DFT results

Formula  Symmetry  System  Theory  Average isomer shift relative to Ru metal [mm/s]
Zr$_2$Ru$_5$ZnSi$_2$  P4/mbm  recoil-free γ-ray resonance absorption by ruthenium-99  DFT (r2SCAN)  -0.35